First-principles data

formula	symmetry	case	theory	surface energy per unit area [J/m2]
Bi15O16Te2Cl15	P4mm	(001) surface	r²SCAN+rVV10	0.3
MgGa5O8	F-43m	(310) surface, ending in half a plane of Ga2O4 over 2 O	r2SCAN meta-GGA	0.8
orthorhombic RaIrAl$_{4}$(001) surface	#51	-	r2SCAN meta-GGA	0.7
orthorhombic Ti$_{3}$ZnO(130) surface	#63	outermost layer Zn, subsurface 3 Ti	r2SCAN meta-GGA	1.8
AlTi2O5	Cmc21	(110) surface	r2SCAN meta-GGA	0.9
tetragonal Zr$_{6}$MnRu$_{3}$Al$_{2}$O$_{2}$(001) surface	#99	-	r2SCAN meta-GGA	1.4
tetragonal trifluorosulfonium tetrafluoroborate(121) surface	#81	-	r²SCAN+rVV10	0.1
orthorhombic LiNiOF(102) surface	#59	-	r²SCAN+U	0.7